First-principles data

CoPt [P63/mmc] by r2SCAN → magnetic moment 1.16 μB/atom; vs lab value: CoPt (L1_0, P4/mmm): saturation moment per atom 0.95 μB (sample only partially ordered, neutron diffraction)
AlPdRhMn [I-4m2] by r2SCAN → CIELAB lightness 80, a* 0.00, colour coordinate b* 2, CIE 1976 a,b chroma 2
In2Al2PAs3 [Cmm2], +3% biaxial strain in the (001) plane, other dimensions held by HSE06 → calculated bandgap 1.33 eV
Fe2VTa [P4/mmm] by r2SCAN with spin–orbit coupling → Ta orbital moment for magnetization along the c axis -0.013 Bohr magnetons, Fe orbital moment for magnetization along the c axis 0.060 Bohr magnetons, mL(V) with spins along the a direction -0.030 Bohr magnetons, mL(Fe) with spins along the a direction 0.059 Bohr magnetons
Al2Ag2Cu3 [C2/m] by r2SCAN → average volume per atom 13.9 Å³/atom
NpInCsBr6 [P312] by r2SCAN+rVV10 → absolute local spin moment on Np including SOC 2.86 Bohr magnetons
LaAgP4O12 [P21/c] by r2SCAN → highest polar LO phonon frequency 1317 cm^-1
GaPt6Cr [P4/mmm], neutral Pt vacancy (VPt) (next to 4 Cr and 8 Pt), 32-atom cell, μi = μi(pure element) by r2SCAN → formation energy 1.65 eV
titanium(IV) sulfide, two-dimensional structure, +2% in-plane biaxial strain by r2SCAN → ionization energy 6.31 eV
AgInO5S [C2/c] by r2SCAN → energy separation between the two highest valence bands 0.00 eV
strontium zinc oxide [P3_121] by r2SCAN → shear modulus μ 32.8 GPa, E 88.9 GPa, Poisson ratio 0.36, theoretical density 5.06 g/cc, hydrostatic bulk modulus 102 GPa, universal anisotropy 0.10
thulium(III) iodide [C2/m] by r2SCAN+rVV10 → electron m* (∥ b) 0.56 m_0, electron m* at 10° relative to [101] 0.70 m_0, electron m* at 10° relative to [10−1] 1.5 m_0
AuAsO4 [C2/c], W at the As position (WAs) by HSE06 → (+1/0) level relative to the valence band maximum 2.50 eV, (+1/0) level's depth below the conduction band minimum 1.22 eV
Zn4Ni3Mn [Immm] by r2SCAN → ρλ product along the least favorable axis 23.3 ×10⁻¹⁶ Ω m², spin polarisation of the current 29 %
La2Rh [Fm-3m] by optB88-vdW → average volume per atom 29.3 Å³/atom
CuPd14Mo [P4/mmm] by r2SCAN → interband imaginary permittivity ε″ at 3 eV 13, interband imaginary permittivity ε″ at 5 eV 5.2
La2O6Se [C2/c] by HSE06 → electronic contribution to the dielectric constant 3.63, optical refractive index 1.91, optical anisotropy Δn 0.053, normal-incidence reflectivity from ε∞ 0.097, high-frequency polarizability α∞ 14.4 Å³ per formula unit
Ag10Te4SeS [C2] by r2SCAN → average volume per atom 25.8 Å³/atom
Ru2HfAl [P4/mmm] by r2SCAN → 4d-projected local density of states at the Fermi level per eV per ruthenium atom 0.53, 5d-projected local density of states at the Fermi level per eV per hafnium atom 0.28, 3p-projected local density of states at the Fermi level per eV per aluminum atom 0.29
C6H14O5 [C2], at 4.5 GPa by r2SCAN+D3(BJ) → directional harmonic mean hole mass ⟨1/mh*⟩⁻¹ 1.867 m_0
TiNiMg30O32 [P4/mmm] by r2SCAN+U → effective density of states in the valence band at 300 K 2.3e+20 cm⁻³, valence-band separation Ev1 − Ev2 within the VBM spin channel 1.21 eV, energy offset to the valence-band maximum of the other spin channel 1.02 eV
Ti2N2F [I4/mmm] by r2SCAN → principal component of the electric field gradient at the titanium site 3.86 ×10²¹ V/m², EFG asymmetry (Ti) 0.00, Ti NQCC (absolute value) 23.0 MHz, highest Ti NQR frequency 4.94 MHz, principal component of the electric field gradient at the nitrogen site 0.10 ×10²¹ V/m², EFG asymmetry (N) 0.00
HgSbTeI [Cm], (010) facet, 4.2 Å slab by HISS → calculated bandgap 2.50 eV
SnNiAgS4 [Imma] by r2SCAN → stiffness coefficient c44 35.9 GPa, stiffness coefficient c55 38.5 GPa, stiffness coefficient c66 6.1 GPa